monoclinic Ca3Ag2AuPSb2 (Pm, No. 6) was studied in r2SCAN meta-GGA, where its unit cell volume (Z = 1) equals 206.4 Å³ and its volume per atom equals 22.93 Å³. Sr3Bi2Te6 (R-3m) was studied in MACE-MPA-0+D3(BJ) (machine-learned potential), where its conventional cell volume (hexagonal axes) equals 1162 Å³ and its number of atoms in the cell equals 33.